Simulation summary

With r2SCAN+U and HSE06, we obtain for Cu2Fe2Ge4O13 [P2_1/m, no. 11] a static dielectric constant κ of 9. Calculations on dipotassium hexachlorotungstate [C2/m, no. 12] with r2SCAN+U+rVV10 and HSE06 yield a static dielectric constant κ of 6. Calculations on ditin trioxide [R-3, no. 148] with r2SCAN and r2SCAN+rVV10 yield a static dielectric constant κ of 9. With r²SCAN, we obtain for CaHN [Pnma] a static dielectric constant κ of 26. Calculations on BaSrHfZrO6 [P2_1, no. 4] with r²SCAN yield a static dielectric constant κ of 44. With r2SCAN and r2SCAN+rVV10, we obtain for TlDyS2 [R-3m, no. 166] a static dielectric constant κ of 22. With r²SCAN, we obtain for K2Ni3S4 [Fddd, no. 70] a static dielectric constant κ of 10. With r²SCAN, we obtain for SrMgZnF6 [P-31c, no. 163] a static dielectric constant κ of 7. With r²SCAN, we obtain for BaCaGa4O8 [Imm2, no. 44] (under 20 GPa) a static dielectric constant κ of 9. With PBEsol, we obtain for NaAu2AlF6 [R-3, no. 148] (remark: doubtful) a static dielectric constant κ of 11. With PBEsol, we obtain for In2AlGaP3As [Cm, no. 8] (+1% equibiaxial strain in (010)) (remark: doubtful) a static dielectric constant κ of 14. With r²SCAN, we obtain for LaAl3(BO3)4 [R32, no. 155] a static dielectric constant κ of 13. With r²SCAN, we obtain for TiMnIrSi [F-43m, no. 216] a static dielectric constant κ of 49. With r2SCAN and HSE06, we obtain for Ca2ScOsO6 [P2_1/c, no. 14] a static dielectric constant κ of 21. With r2SCAN and r2SCAN+rVV10, we obtain for C5H12CdCl3N [Cc, no. 9] a static dielectric constant κ of 5. Experimentally, Bi2SiO5 (Cmc21) has a static permittivity of 30 (orthorhombic). With r²SCAN, we obtain for orthorhombic bismuth metasilicate [Cmc2_1, no. 36] a static dielectric constant κ of 35.